{"formula": "Cu₂S (copper(I) sulfide)", "sg": "No. 2", "xc": "r²SCAN", "cell volume V [Å³]": 194.9, "number of atoms in the cell": 12}
{"formula": "NaLi₂Al₃Sb₂Te₂Br₂", "sg": "No. 156", "xc": "r2SCAN+rVV10", "cell volume V [Å³]": 343.3, "number of atoms in the cell": 12}
{"formula": "NpOBr", "sg": "No. 129", "xc": "r2SCAN+rVV10", "unit-cell volume [Å³]": 118.6, "number of atoms in the cell": 6}
{"formula": "wurtzite indium phosphide", "xc": "PBEsol", "unit cell volume (Z = 2) [Å³]": 101.6}
{"formula": "YFeN₂", "sg": "No. 122", "xc": "r²SCAN", "cell volume [Å³]": 224.8, "number of formula units Z": 4}
{"formula": "LuOF (lutetium oxyfluoride)", "sg": "No. 216", "xc": "HSE06", "cell volume (Z = 4) [Å³]": 148.9}
{"formula": "YIn₃N₄", "sg": "No. 221", "xc": "LDA", "unit cell volume [Å³]": 103.1, "number of formula units Z": 1}
{"formula": "Ca2Pm3S4", "sg": "P-3m1", "xc": "r2SCAN+rVV10", "unit-cell volume (Z = 1) [Å³]": 227.0, "volume per atom [Å³]": 25.22}